Simulation summary

TiTa₄N₆ (P6₃22), gap: HSE06, wavelength: 248, period: 100, width: 30, height: 240 | r²SCAN, with independent particles | film's refractive index n at 248 nm 2.78 | film's extinction coefficient k at 248 nm 1.63
Nd₂Mn₃Sb₄S₁₂ (P-1), gap: HSE06, wavelength: 248, period: 100, width: 30, height: 200 | r²SCAN with the gap of HSE06, with independent particles | film's refractive index n at 248 nm 2.95 | film's extinction coefficient k at 248 nm 2.21